{"compound": "tetragonal Hf5In2Al", "space_group": "I4/mmm, #139", "method": "DFT-r2SCAN", "energy above hull [meV/atom]": 21, "cohesive energy [eV/atom]": 5.29, "states at Fermi level [per eV per atom]": 0.82, "unenhanced Sommerfeld coefficient [mJ/(mol K²)]": 15.44, "density [g/cm³]": 11.43, "formation energy with spin-orbit coupling [eV/atom]": -0.269}